First-principles data

Calculations on trigonal RbIrBiO6 (space group P312) with HSE06 (remark: another spin order may be lower) yield a net moment of 3.00 μB/formula unit. With LDA, we obtain for cubic CrFeCoSi (space group F-43m) a magnetic moment of 1.94 μB/formula unit. Calculations on orthorhombic Cs2TiO3 (space group Cmcm) with HSE06 yield a magnetic moment per formula unit of 0.00 μB. With r²SCAN, we obtain for trigonal ZrCu2P2 (space group P-3m1) a net moment of 0.00 μB/formula unit.